Within r2SCAN meta-GGA, Ca2LaNbO6 (space group Pc) is found to have a Cv(50 K) of 34 J/(mol K), a Cv(100 K) of 90 J/(mol K), a Cv(200 K) of 165 J/(mol K), a Cv(298 K) of 201 J/(mol K), a Cv(600 K) of 235 J/(mol K) and a Cv(1000 K) of 244 J/(mol K).
Within r2SCAN, harmonic, at constant volume, V5Si3N (space group P63/mcm) is found to have a lattice specific heat at 298 K in the harmonic approximation (r2SCAN) of 182.7 J/(mol K).
Within r2SCAN+rVV10, Mn3IrTe8 (space group R-3m) is found to have an energy above the convex hull of 44 meV/atom, a cohesive energy of 3.52 eV per atom, a density of states at the Fermi level of 0.43 per eV per atom, a bare Sommerfeld coefficient of 12.0 mJ/(mol K²), a volumetric mass density of 7.14 g/cm^3 and a formation energy with SOC of -0.353 eV per atom.
Co2AgCu (space group P4mm) was studied in PBEsol+DMFT, where its Sommerfeld coefficient γ equals 73.44 mJ/(mol K²).
Au4In7Pd (space group P-43m) was studied in PBEsol+DMFT, where its Sommerfeld coefficient γ equals 13.02 mJ/(mol K²).
LaRh2B2O (space group I4/mmm) was studied in PBEsol+DMFT, where its Sommerfeld coefficient γ equals 5.382 mJ/(mol K²).
Within r2SCAN meta-GGA, YMgSn (space group P-62m) is found to have an energy above the convex hull of 70 meV/atom, a cohesive energy of 3.64 eV per atom, a density of states at the Fermi level of 0.46 per eV per atom, a bare Sommerfeld coefficient of 3.24 mJ/(mol K²), a volumetric mass density of 5.04 g/cm^3 and a formation energy with SOC of -0.610 eV per atom.
a (110)-oriented MgSc3Fe2 surface (space group P4/mmm) (6.6-Å-thick slab) was studied in PBEsol+DMFT, where its Sommerfeld coefficient γ equals 79.26 mJ/(mol K²).
Mg5Ag6In (space group Immm) was studied in r2SCAN meta-GGA, where its energy above the convex hull equals 0.0 meV/atom, its cohesive energy equals 2.55 eV per atom, its density of states at the Fermi level equals 0.25 per eV per atom, its bare Sommerfeld coefficient equals 7.1 mJ/(mol K²) and its volumetric mass density equals 6.70 g/cm^3.
Within r2SCAN meta-GGA, ScWFe4 (space group F-43m) is found to have an energy above the convex hull of 155 meV/atom, a cohesive energy of 5.04 eV per atom, a density of states at the Fermi level of 0.76 per eV per atom, a bare Sommerfeld coefficient of 10.80 mJ/(mol K²), a volumetric mass density of 9.25 g/cm^3 and a formation energy with SOC of 0.073 eV per atom.
Within r2SCAN meta-GGA, Ca2Sc2Ge2O (space group I4/mmm) is found to have an energy above the convex hull of 0.0 meV/atom, a cohesive energy of 4.88 eV per atom, a density of states at the Fermi level of 0.10 per eV per atom, a bare Sommerfeld coefficient of 1.61 mJ/(mol K²) and a volumetric mass density of 3.82 g/cm^3.
Ca3CrN3 (space group P63/m) was studied in r2SCAN meta-GGA, where its energy above the convex hull equals 31 meV/atom, its cohesive energy equals 4.50 eV per atom, its density of states at the Fermi level equals 0.28 per eV per atom, its bare Sommerfeld coefficient equals 4.55 mJ/(mol K²) and its volumetric mass density equals 3.12 g/cm^3.
Within r2SCAN meta-GGA, Na3Ag3W2O6F6 (space group R-3) is found to have a Cv(50 K) of 130 J/(mol K), a Cv(100 K) of 242 J/(mol K), a Cv(200 K) of 364 J/(mol K), a Cv(298 K) of 418 J/(mol K), a Cv(600 K) of 472 J/(mol K) and a Cv(1000 K) of 488 J/(mol K).
Be2GeO4 (space group Pc) was studied in r2SCAN, quasi-harmonic to first order, at constant pressure, with the electrons' part, if any, where its CP (r²SCAN, T = 300 K) equals 103.6 J/(mol K).
Within r2SCAN meta-GGA, YSeS (space group I4/mmm) is found to have an energy above the convex hull of 97 meV/atom, a cohesive energy of 5.05 eV per atom, a density of states at the Fermi level of 0.15 per eV per atom, a bare Sommerfeld coefficient of 1.08 mJ/(mol K²) and a volumetric mass density of 5.17 g/cm^3.
Within r2SCAN meta-GGA, L10 PdAu is found to have an energy above the convex hull of 16 meV/atom, a cohesive energy of 3.86 eV per atom, a density of states at the Fermi level of 0.48 per eV per atom, a bare Sommerfeld coefficient of 2.26 mJ/(mol K²), a volumetric mass density of 15.59 g/cm^3 and a formation energy with SOC of -0.105 eV per atom.
RbTe6 (space group C2/c) was studied in r2SCAN+rVV10, where its energy above the convex hull equals 8 meV/atom, its cohesive energy equals 2.58 eV per atom, its density of states at the Fermi level equals 0.13 per eV per atom, its bare Sommerfeld coefficient equals 2.17 mJ/(mol K²), its volumetric mass density equals 5.64 g/cm^3 and its formation energy with SOC equals -0.313 eV per atom.
Within PBEsol+DMFT, TiSiP (space group P4/nmm) is found to have a Sommerfeld coefficient γ of 2.706 mJ/(mol K²).
Within r2SCAN meta-GGA, Sc3NiIr2 (space group P-3m1) is found to have an energy above the convex hull of 2 meV/atom, a cohesive energy of 6.09 eV per atom, a density of states at the Fermi level of 0.45 per eV per atom, a bare Sommerfeld coefficient of 6.36 mJ/(mol K²), a volumetric mass density of 9.79 g/cm^3 and a formation energy with SOC of -0.910 eV per atom.
BaRh2Si2 (space group Fddd) was studied in r2SCAN meta-GGA, where its energy above the convex hull equals 57 meV/atom, its cohesive energy equals 5.35 eV per atom, its density of states at the Fermi level equals 0.55 per eV per atom, its bare Sommerfeld coefficient equals 6.55 mJ/(mol K²) and its volumetric mass density equals 6.42 g/cm^3.
Rh2Pt4Cu3 (space group C2/m) was studied in r2SCAN meta-GGA, where its energy above the convex hull equals 84 meV/atom, its cohesive energy equals 5.08 eV per atom, its density of states at the Fermi level equals 1.08 per eV per atom, its bare Sommerfeld coefficient equals 23.04 mJ/(mol K²), its volumetric mass density equals 15.7 g/cm^3 and its formation energy with SOC equals -0.049 eV per atom.
Zr3Nb2Ga3 (space group P63/mcm) was studied in r2SCAN meta-GGA, where its energy above the convex hull equals 0.0 meV/atom, its cohesive energy equals 5.38 eV per atom, its density of states at the Fermi level equals 0.45 per eV per atom, its bare Sommerfeld coefficient equals 8.56 mJ/(mol K²) and its volumetric mass density equals 7.35 g/cm^3.
Within r2SCAN meta-GGA, ScNi2Al4 (space group Pnma) is found to have an energy above the convex hull of 54 meV/atom, a cohesive energy of 4.55 eV per atom, a density of states at the Fermi level of 0.39 per eV per atom, a bare Sommerfeld coefficient of 6.44 mJ/(mol K²) and a volumetric mass density of 4.34 g/cm^3.
Within r2SCAN+rVV10, TlAgZrTeSeS (space group P21/m) is found to have an energy above the convex hull of 12 meV/atom, a cohesive energy of 4.25 eV per atom, a density of states at the Fermi level of 0.04 per eV per atom, a bare Sommerfeld coefficient of 0.54 mJ/(mol K²), a volumetric mass density of 6.96 g/cm^3 and a formation energy with SOC of -0.924 eV per atom.
Y6Au5Zn (space group Cmmm) was studied in r2SCAN meta-GGA, where its energy above the convex hull equals 30 meV/atom, its cohesive energy equals 4.44 eV per atom, its density of states at the Fermi level equals 0.51 per eV per atom, its bare Sommerfeld coefficient equals 14.5 mJ/(mol K²), its volumetric mass density equals 9.53 g/cm^3 and its formation energy with SOC equals -0.859 eV per atom.
Within r2SCAN, quasi-harmonic to first order, at constant pressure, with the electrons' part, if any, ZnTi4N3 (space group P63/mmc) is found to have a CP (r²SCAN, T = 300 K) of 159.2 J/(mol K).
Within r2SCAN+rVV10, BaSnAs2 (space group I4/mcm) is found to have an energy above the convex hull of 1 meV/atom, a cohesive energy of 3.75 eV per atom, a density of states at the Fermi level of 0.02 per eV per atom, a bare Sommerfeld coefficient of 0.20 mJ/(mol K²), a volumetric mass density of 6.00 g/cm^3 and a formation energy with SOC of -0.795 eV per atom.
HfNb2Cu (space group C2/m) was studied in r2SCAN, harmonic, where its first phonon band gap edge ratio from r2SCAN (upper/lower, 1 when there is no gap) equals 1, its r2SCAN-calculated energy of zero-point motion equals 25.5 meV/atom and its S_vib(298 K, r2SCAN) equals 149.2 J/(mol K).
NiAuIn (space group Imma) was studied in r2SCAN meta-GGA, where its energy above the convex hull equals 24 meV/atom, its cohesive energy equals 3.65 eV per atom, its density of states at the Fermi level equals 0.38 per eV per atom, its bare Sommerfeld coefficient equals 2.70 mJ/(mol K²), its volumetric mass density equals 11.21 g/cm^3 and its formation energy with SOC equals -0.169 eV per atom.
CaZn10In (space group Pmmm) was studied in r2SCAN meta-GGA, where its energy above the convex hull equals 110 meV/atom, its cohesive energy equals 1.70 eV per atom, its density of states at the Fermi level equals 0.30 per eV per atom, its bare Sommerfeld coefficient equals 8.4 mJ/(mol K²) and its volumetric mass density equals 6.59 g/cm^3.
Within PBEsol+DMFT, a (100)-oriented arsenopyrite-type rhodium diphosphide surface (RhP2) (space group P21/c) (5.3-Å-thick slab) is found to have a Sommerfeld coefficient γ of 3.570 mJ/(mol K²).
amorphous Ge31Sb31Se38 was studied in r2SCAN+rVV10 (remark: a learned potential made the glass), where its S_vib(300 K) equals 5.08 k_B per atom and its phonon zero-point energy equals 24.4 meV/atom.